Computed values

* HfV4C3 (P63/mmc): GFN1-xTB (tight binding) (remark: doubtful: it relaxed to a cell whose proportions differ from the given one's by over 8%) conventional cell volume 172.4 Å³, number of atoms in the cell 16
* Ta2Ru4CoNi (P4/mmm): DFT-r2SCAN conventional cell volume (8 atoms) 109.7 Å³, volume per atom 13.71 Å³
* cubic rubidium tantalate: DFT-r2SCAN conventional cell volume 65.58 Å³, number of formula units Z 1
* BiSbSeTe2 (R3m): DFT (LDA) conventional cell volume (hexagonal axes, 15 atoms) 451.0 Å³
* Pd2PtAl (Fmmm): DFT-r2SCAN conventional cell volume 468.2 Å³, number of formula units Z 8
* Ti7Mo6 (R-3m): DFT-r2SCAN conventional cell volume (hexagonal axes, 39 atoms) 651.8 Å³
* Nb4Pt (Fmmm): MACE-MPA-0 (machine-learned potential) conventional cell volume (20 atoms) 352.3 Å³
* CaYCuAu (Amm2): DFT-r2SCAN conventional cell volume (8 atoms) 187.0 Å³
* LaIr3GeSi (P6/mmm): DFT-PBE conventional cell volume 210.8 Å³, number of atoms in the cell 12
* Ti3VSi4 (Pm): PET-OMAD-S (machine-learned potential) conventional cell volume 112.5 Å³, number of atoms in the cell 8
* MgZn2O3 (C2): MACE-MPA-0 (machine-learned potential) conventional cell volume (Z = 4) 295.6 Å³
* In2AlNSb2 (Cm): DFT-PBEsol conventional cell volume 298.6 Å³, number of formula units Z 2, volume per atom 24.88 Å³
* GeSi15S32 (I-4): B3LYP conventional cell volume 2314 Å³, number of formula units Z 2
* K3Mn2O2F7 (C2/c): PBE+U conventional cell volume (56 atoms) 874.2 Å³
* CaNi2As2 (P4/nmm): DFT-r2SCAN conventional cell volume 162.3 Å³, number of atoms in the cell 10
* Pd3Al (I4/mcm): EAM (force field) (remark: doubtful) conventional cell volume 242.5 Å³, number of atoms in the cell 16
* YPd2Zn (Fm-3m): DFT-HSE06 conventional cell volume (Z = 4) 287.8 Å³
* LaPdNiZn (R3m): MS1 conventional cell volume (hexagonal axes, 12 atoms) 229.9 Å³
* Ca3Ir4Ge4 (I-43m): DFT-r2SCAN conventional cell volume 436.0 Å³, number of atoms in the cell 22
* Ti4Ru2NiAl9 (P4mm): PET-OMat-S (machine-learned potential) conventional cell volume (Z = 1) 239.9 Å³
* PdSeS (P-1): vdW-DF3-opt2 conventional cell volume (6 atoms) 121.6 Å³
* TiSnMoO7 (P21/c): r²SCAN+rVV10 conventional cell volume 462.8 Å³, number of atoms in the cell 40, volume per atom 11.57 Å³
* La3LuSc2O9 (P3m1): DFT-r2SCAN conventional cell volume (Z = 1) 210.6 Å³
* La2Au4ZnGaIn2 (C222): HISS conventional cell volume (20 atoms) 452.2 Å³